Computed values

crystal & symmetry & case & functional & result \\
\hline
La4CoSb & P2_1/m, monoclinic & - & DFT (r2SCAN) & computed energy gap 0.00 eV \\
TmOsB4 & Pbam & - & DFT (r2SCAN) & Tm 5d orbital occupancy per atom 2.1; centre of gravity of the occupied Tm 5d states with respect to the Fermi energy -4.73 eV; Os 5d orbital occupancy per atom 6.7; centre of gravity of the occupied Os 5d states with respect to the Fermi energy -3.83 eV; B 2p orbital occupancy per atom 2.5; centre of gravity of the occupied B 2p states with respect to the Fermi energy -5.35 eV \\
CuAu-ordered copper indium disulfide & - & sulfur-on-indium antisite (SIn), in the growth that favours it most & r²SCAN with HSE06 band edges & defect formation energy at the valence band maximum (q = -1) 2.93 eV; defect formation energy at the valence band maximum (q = -3) 5.65 eV \\
Nb2VTe4 & C2/m, monoclinic & - & DFT (r2SCAN) & plasma energy ħω_p 1.43 eV; root-mean-square Fermi velocity 2.12 ×10⁵ m/s; ρλ 56.1 ×10⁻¹⁶ Ω m²; ω_p,min 0.91 eV; largest principal plasma frequency 1.93 eV; resistivity–mean free path product along the best axis 34.9 ×10⁻¹⁶ Ω m² \\